DFT results

| Formula | Space group | Functional | Result | experiment |
|---|---|---|---|---|
| ilmenite-type lithium metaarsenate | - | r2SCAN shifted to the HSE06 gap | long-wavelength refractive index 1.81; high-frequency dielectric constant ε<sub>∞</sub> 3.28; real part of the complex refractive index at 589 nm 1.83; long-wavelength birefringence 0.069; birefringence at 589 nm 0.073; Abbe number (ν<sub>d</sub>) 58 | - |
| CrUSe<sub>4</sub> | P2/m | r2SCAN+rVV10 shifted to the HSE06 gap | long-wavelength refractive index 2.98; high-frequency dielectric constant ε<sub>∞</sub> 8.90; real part of the complex refractive index at 589 nm 3.63; long-wavelength birefringence 0.535; birefringence at 589 nm 1.013; absorption threshold for vertical transitions at α = 1 μm⁻¹ 1.81 eV | - |
| RbNaTe | P4/nmm | r2SCAN+rVV10 shifted to the HSE06 gap | long-wavelength refractive index 2.03; high-frequency dielectric constant ε<sub>∞</sub> 4.12; real part of the complex refractive index at 589 nm 2.16; long-wavelength birefringence 0.024; birefringence at 589 nm 0.029; Abbe number (ν<sub>d</sub>) 9.5 | - |
| Tl<sub>2</sub>CuPSe<sub>4</sub> | I-4 | r2SCAN+rVV10 shifted to the HSE06 gap | long-wavelength refractive index 3.02; high-frequency dielectric constant ε<sub>∞</sub> 9.12; real part of the complex refractive index at 589 nm 3.70; long-wavelength birefringence 0.302; birefringence at 589 nm 0.343; absorption threshold for vertical transitions at α = 1 μm⁻¹ 1.73 eV | - |
| AgBiO<sub>2</sub> | P2<sub>1</sub>/m | r2SCAN+rVV10 shifted to the HSE06 gap | long-wavelength refractive index 2.40; high-frequency dielectric constant ε<sub>∞</sub> 5.77; real part of the complex refractive index at 589 nm 2.56; long-wavelength birefringence 0.156; birefringence at 589 nm 0.216; absorption threshold for vertical transitions at α = 1 μm⁻¹ 2.88 eV | - |
| TlCoSbF6 | P3 | r2SCAN+U shifted to the HSE06 gap | long-wavelength refractive index 1.68; high-frequency dielectric constant ε<sub>∞</sub> 2.82; real part of the complex refractive index at 589 nm 1.71; long-wavelength birefringence 0.056; birefringence at 589 nm 0.063; Abbe number (ν<sub>d</sub>) 34 | - |
| Ca<sub>2</sub>CrNbO<sub>6</sub> | I4/m | r2SCAN+U shifted to the HSE06 gap | long-wavelength refractive index 2.15; high-frequency dielectric constant ε<sub>∞</sub> 4.64; real part of the complex refractive index at 589 nm 2.22; long-wavelength birefringence 0.029; birefringence at 589 nm 0.031; Abbe number (ν<sub>d</sub>) 24 | - |
| AgScCr<sub>2</sub>O<sub>8</sub>·2H<sub>2</sub>O | P-1 | r2SCAN shifted to the HSE06 gap | long-wavelength refractive index 2.10; high-frequency dielectric constant ε<sub>∞</sub> 4.41; real part of the complex refractive index at 589 nm 2.22; long-wavelength birefringence 0.072; birefringence at 589 nm 0.126; Abbe number (ν<sub>d</sub>) 9.5 | - |
| Na<sub>3</sub>WF<sub>7</sub> | Cm | r2SCAN+U shifted to the HSE06 gap | long-wavelength refractive index 1.47; high-frequency dielectric constant ε<sub>∞</sub> 2.17; real part of the complex refractive index at 589 nm 1.48; long-wavelength birefringence 0.015; birefringence at 589 nm 0.016; Abbe number (ν<sub>d</sub>) 58 | - |
| palladium(III) chloride | C2/c | r2SCAN shifted to the HSE06 gap | long-wavelength refractive index 3.34; high-frequency dielectric constant ε<sub>∞</sub> 11.2; long-wavelength birefringence 1.152; birefringence at 589 nm 1.171; absorption threshold for vertical transitions at α = 1 μm⁻¹ 1.52 eV | - |
| SnGeO<sub>3</sub> | P2<sub>1</sub>/c | r2SCAN+rVV10 shifted to the HSE06 gap | long-wavelength refractive index 1.90; high-frequency dielectric constant ε<sub>∞</sub> 3.62; real part of the complex refractive index at 589 nm 1.97; long-wavelength birefringence 0.043; birefringence at 589 nm 0.042; Abbe number (ν<sub>d</sub>) 18 | - |
| cesium hexafluorovanadate(V) | R-3m | r2SCAN shifted to the HSE06 gap | long-wavelength refractive index 1.62; high-frequency dielectric constant ε<sub>∞</sub> 2.62; real part of the complex refractive index at 589 nm 1.65; long-wavelength birefringence 0.003; birefringence at 589 nm 0.003; Abbe number (ν<sub>d</sub>) 27 | - |
| Ni(N2H4)3(NO3)2 | P-3c1 | r2SCAN+rVV10 shifted to the HSE06 gap | long-wavelength refractive index 1.68; high-frequency dielectric constant ε<sub>∞</sub> 2.81; real part of the complex refractive index at 589 nm 1.70; long-wavelength birefringence 0.147; birefringence at 589 nm 0.157; Abbe number (ν<sub>d</sub>) 43 | - |
| caesium hexafluoroplatinate(IV) | P-3m1 | r2SCAN shifted to the HSE06 gap | long-wavelength refractive index 1.60; high-frequency dielectric constant ε<sub>∞</sub> 2.57; real part of the complex refractive index at 589 nm 1.62; long-wavelength birefringence 0.022; birefringence at 589 nm 0.023; Abbe number (ν<sub>d</sub>) 57 | refractive index 1.542 (single crystal, least principal value) |
| Tl<sub>2</sub>BaSnTe<sub>4</sub> | I-42m | r2SCAN+rVV10 shifted to the HSE06 gap | long-wavelength refractive index 3.30; high-frequency dielectric constant ε<sub>∞</sub> 10.9; real part of the complex refractive index at 589 nm 3.68; long-wavelength birefringence 0.253; birefringence at 589 nm 0.381; absorption threshold for vertical transitions at α = 1 μm⁻¹ 1.40 eV | - |
| mawbyite (PbFe<sub>2</sub>(AsO<sub>4</sub>)<sub>2</sub>(OH)<sub>2</sub>) | - | r2SCAN+U shifted to the HSE06 gap | long-wavelength refractive index 1.98; high-frequency dielectric constant ε<sub>∞</sub> 3.94; real part of the complex refractive index at 589 nm 2.05; long-wavelength birefringence 0.058; birefringence at 589 nm 0.075; Abbe number (ν<sub>d</sub>) 18 | PbFe2(AsO4)2(OH)2 (carminite, Cccm): refractive index 2.05 (at 589 nm, least principal value), size of the birefringence 0.01 (single crystal, at 589 nm) |